compound  symmetry  case  method  remark  net magnetization [μB per atom]
triclinic RbKFeO₃  P1̄  -  r2SCAN+U  -  0.00
orthorhombic V₃O₄  Fdd2  -  r2SCANh  -  0.29
rhombohedral Sc₂CoZn₃  R3̄m  -  r2SCAN  -  0.12
orthorhombic SrLaPt  Pnma  -  r2SCAN  -  0.00
trigonal TaMoFe₄  P3̄m1  -1.2% (0001) biaxial strain  r2SCAN  -  1.28
rhombohedral La₂NiOsO₆  R3̄  -  r2SCAN  -  0.00
tetragonal CoNb₂O₆  P4₂/mnm  -  r2SCAN+U  -  0.00
monoclinic LuTa₃O₉  P2₁/m  -  r2SCAN  -  0.00
trigonal CrRhGa  P3m1  -  LDA  doubtful  0.09
tetragonal Sc₂InGa  P4/mmm  -  r2SCAN  -  0.00
FeCo2Ga4  I4/mmm  -2.4% biaxial strain in the (001) plane  r2SCAN  doubtful  0.04
triclinic Ca₂Mn₉O₁₃  P1̄  -  r2SCAN+U  -  0.00
triclinic Cu₄O(PO₄)₂  P1̄  -  r2SCAN+U  -  0.00
EuCu2Si2  I4/mmm  -  rMS-RPBEl  -  1.35
orthorhombic Ba₂₅PbF₅₄  Imm2  -  r2SCAN  -  0.00
orthorhombic NaTaN₂  Pna2₁  -  r2SCAN+rVV10  -  0.00
orthorhombic InCrS₃  Cmc2₁  two-dimensional (2D) nanosheet, layer count 1  r2SCAN  -  0.60
CoRh3Fe2Ga2  Fmmm  -  PBEsol  -  1.06
cubic Fe₂GeO₄  Fd3̄m  -  r2SCAN+U  -  0.00
orthorhombic Nd₂Co₅B₄  Fmmm  -  r2SCAN  4f moments left out  0.06
UAl3  Pm-3m  (111) surface, 9.7 Å film  r2SCAN  not the ground state  0.69
rhombohedral Pa₃UO₈  R3̄m  -  r2SCAN  -  0.42
monoclinic Cu₂B₂Se₃S  C2  -  r2SCANh  -  0.00
monoclinic Rb₂Cu₂PuSe₄  C2/m  -  r2SCAN+rVV10  -  0.00